DFT results

| formula | symmetry | theory | average Bader volume per Cs atom [Å³] | average Bader volume per Co atom [Å³] | average Bader volume per Cl atom [Å³] |
|---|---|---|---|---|---|
| cesium cobalt trichloride | P63/mmc | r2SCAN+U+rVV10 | 35.8 | 10.3 | 28.6 |